Computed values

Pd-Cu-In compound Pd5CuIn2 [Pbam, No. 55]; revTPSS; calculated density 11.22 g cm⁻³; electronic DOS g(EF) 0.32 per eV per atom
L12 TiCo3 [Pm-3m, No. 221]; DFT (r2SCAN); calculated density 8.08 g cm⁻³; cohesion energy 4.88 eV/atom; electronic DOS g(EF) 0.85 per eV per atom
Ni-Au-In compound NiAuIn2 [Fm-3m, No. 225]; DFT (r2SCAN); calculated density 11.47 g cm⁻³; energy relative to competing phases 231 meV atom⁻¹; cohesion energy 3.24 eV/atom; electronic DOS g(EF) 0.30 per eV per atom
Tm2Te3 [Fddd]; DFT (r2SCAN); calculated density 7.08 g cm⁻³; energy relative to competing phases -83 meV atom⁻¹
amorphous Bi–Te–O (23.5 at.% Bi, 13.8 at.% Te and 62.8 at.% O); r2SCAN+rVV10 (remark: a learned potential made the glass); mass density (ρ) 7.386 g cm⁻³; Young modulus 40.140 GPa; average number of nearest neighbors per cation 4.873; mean bond length 2.213 Å; formation energy -1.249 eV/atom
amorphous Hf–Si–Al–O–N (26 at.% Hf, 10.9 at.% Si, 1.9 at.% Al, 30.6 at.% O and 30.6 at.% N); r2SCAN+rVV10 (remark: a learned potential made the glass); mass density (ρ) 7.84 g cm⁻³
lithium zinc nitride (Li17Zn15N16) [I-43m, No. 217]; DFT (r2SCAN); calculated density 4.80 g cm⁻³; energy relative to competing phases 8 meV atom⁻¹; cohesion energy 3.00 eV/atom; electronic DOS g(EF) 0.14 per eV per atom
TaTeS [P2_1/m, No. 11]; DFT (r2SCAN); calculated density 7.60 g cm⁻³; energy relative to competing phases 48 meV atom⁻¹; cohesion energy 5.15 eV/atom; electronic DOS g(EF) 0.41 per eV per atom
orthorhombic ZnSnN2 [Pna21]; r2SCAN+rVV10; calculated density 6.58 g cm⁻³; energy relative to competing phases -104 meV atom⁻¹; cohesion energy 3.81 eV/atom
Fe-Ni-Rh compound Fe4Ni15Rh [P4/mmm, No. 123]; DFT (r2SCAN); calculated density 9.12 g cm⁻³; energy relative to competing phases 12 meV atom⁻¹; cohesion energy 4.79 eV/atom; electronic DOS g(EF) 0.77 per eV per atom
aluminum hafnium nitride (AlHf3N5) [C2/m, No. 12]; DFT (r2SCAN); calculated density 9.40 g cm⁻³; energy relative to competing phases 18 meV atom⁻¹; cohesion energy 6.98 eV/atom
KRu2(P2O7)2 [P-1, No. 2]; DFT (r2SCAN); calculated density 3.74 g cm⁻³
barium bismuth mercury oxide (Ba4Bi3HgO12) [R-3c, No. 167]; DFT (PBEsol); calculated density 8.20 g cm⁻³; energy relative to competing phases -8 meV atom⁻¹; electronic DOS g(EF) 0.08 per eV per atom
NaCoRh2O5 [Cmcm]; r2SCAN+U; calculated density 6.40 g cm⁻³; energy relative to competing phases 81 meV atom⁻¹
praseodymium nickel germanide (PrNiGe) [P6_3/mmc, No. 194], no spin; DFT (r2SCAN); calculated density 7.31 g cm⁻³; electronic DOS g(EF) 0.958 per eV per atom
indium molybdenum oxide (In8Mo12O47) [P1, No. 1]; DFT (r2SCAN); calculated density 3.84 g cm⁻³; cohesion energy 5.29 eV/atom